DFT results

At the r²SCAN level, Dy2NpN4 in Pbam (remark: 4f levels left out) shows an energy above the convex hull of 0.0 meV/atom, a density ρ of 10.53 g/cm3 and a net magnetic moment excluding 4f moments of 0.00 μB per formula unit.

At the r2SCAN+rVV10 level, C14H14O2S in Pc shows an energy above the convex hull of 171 meV/atom, an energy of cohesion of 4.96 eV atom⁻¹ and a density ρ of 1.45 g/cm3.

According to r2SCAN+rVV10, InAu2SbSe4 in P1 has an energy above the convex hull of 125 meV/atom, an energy of cohesion of 3.19 eV atom⁻¹, a density ρ of 6.98 g/cm3 and a formation energy with SOC of -0.190 eV atom⁻¹.

At the r2SCAN+rVV10 level, PbIBr in Pnma shows an energy above the convex hull of 0.0 meV/atom, an energy of cohesion of 2.91 eV atom⁻¹, a density ρ of 6.81 g/cm3 and a formation energy with SOC of -0.802 eV atom⁻¹.

At the r²SCAN level, Th(TeO3)2 in P21/c shows an energy above the convex hull of 0.0 meV/atom, an energy of cohesion of 5.19 eV atom⁻¹, a density ρ of 6.61 g/cm3 and a formation energy with SOC of -2.123 eV atom⁻¹. In experiments on Th(TeO3)2 (cubic), the density is 5.95 g/cm³ (X-ray density, powder X-ray diffraction).

At the r²SCAN level, UMgRa2O6 in Fm-3m shows an energy above the convex hull of 0.0 meV/atom, an energy of cohesion of 5.96 eV atom⁻¹, a density ρ of 8.75 g/cm3 and a formation energy with SOC of -3.266 eV atom⁻¹.

According to r2SCAN+rVV10, In2Ca6NS in Fm-3m has an energy above the convex hull of 47 meV/atom, an energy of cohesion of 3.68 eV atom⁻¹ and a density ρ of 3.21 g/cm3.

At the r²SCAN level, TlAsTeO6 in P312 shows an energy above the convex hull of 0.0 meV/atom, an energy of cohesion of 3.84 eV atom⁻¹, a density ρ of 5.99 g/cm3 and a formation energy with SOC of -1.111 eV atom⁻¹.